At the r2SCAN+U and HSE06 level, sarcopside ferrous orthophosphate (space group P21/c, monoclinic) shows a highest polar LO phonon frequency of 1148 cm-1. According to DFT (r2SCAN), AlTiAu2 (space group P4/mmm, tetragonal) has an average QTAIM charge of Au of -1.61 e, an average QTAIM charge of Ti of 1.39 e and an average QTAIM charge of Al of 1.82 e. At the DFT (PBEsol) level, AlIn3NAs3 (space group R3m, rhombohedral) shows an E_f of 0.00 eV atom⁻¹. According to DFT (r2SCAN), AlGa7O12 (space group P-1, triclinic) has a single-crystal elastic constant C44 of 117 GPa, a single-crystal elastic constant C55 of 105 GPa, a single-crystal elastic constant C66 of 72.6 GPa, a single-crystal elastic constant C14 of -9.6 GPa, a single-crystal elastic constant C15 of 28.4 GPa and a single-crystal elastic constant C16 of -25.4 GPa. According to hybrid DFT (HSE06), Fe3CrO6 (space group Cm) has a calculated band gap of 3.21 eV. According to r2SCAN+U, MnLiF5 (space group Pmmn, orthorhombic) has a minimum Mn–F interatomic distance of 1.78 angstrom and a minimum Li–F interatomic distance of 1.87 angstrom. At the r2SCAN+U level, the (110) surface of BaCo2V2O8 (space group I41/acd) (ending in half a plane of Ba2Co2 over 2 O, from the bulk band edges) shows a surface ionization potential of 5.47 eV. At the DFT (r2SCAN) level, Tl3Mg2PaS6 (space group C2/m) shows a n(Tl 6s) per atom summed over filled states of 1.8, a centre of gravity of the occupied Tl 6s states with respect to the top of the valence band of -4.15 eV, a n(Tl 6p) per atom summed over filled states of 0.9, a n(Pa 6d) per atom summed over filled states of 2.8, a n(Pa 5f) per atom summed over filled states of 1.7 and a centre of gravity of the occupied Pa 5f states with respect to the top of the valence band of -1.32 eV. At the DFT (r2SCAN) level, L12 Rh3V shows an unscreened Drude plasma energy of 5.68 eV, a lowest plasmon excitation energy of 9.47 eV, a plasmonic figure of merit −ε′/ε″ at 633 nm of 0.10, a solar-weighted absorptance of an optically thick sample of 26 %, a T_lum (film thickness 10 nm) of 5 % and an average interband contribution to Im(ε) in the 800–2500 nm range of 72. At the HSE06+SOC level, a MgTe0.5625S0.4375/Al0.9375In0.0625Sb heterostructure (substrate: GaSb(110)) shows a valence band offset of MgTe0.5625S0.4375 with respect to Al0.9375In0.0625Sb of -1.585 eV, a calculated E_g(MgTe0.5625S0.4375) of 2.817 eV and a calculated E_g(Al0.9375In0.0625Sb) of 1.340 eV. At the r2SCAN+U+rVV10 level, TiCsBr3 (space group C2/m, monoclinic) (T = 300 K) shows a median free path of the heat carriers of 3.7 nm, a median velocity of the phonons responsible for heat conduction of 1.4 km s⁻¹ and a median relaxation time τ of the heat carriers of 2.3 ps. At the AM05 level, SnCdPb2Se4 (space group R3m, rhombohedral) shows a mean atomic volume of 27.0 Å^3/atom.